DFT results

formula	space group	system	theory	result
MnPd2Pb	Fm-3m	+2.4% biaxial strain in the (001) plane, other dimensions held	PET-OMat-S (machine-learned potential)	lowest Γ-point phonon frequency excluding acoustic modes (imaginary reported as negative) 69.98 1/cm
AgLa6Pd	I4/mmm	-	DFT (r2SCAN)	d ln M/d ln V 1.08; bulk modulus B 35.1 GPa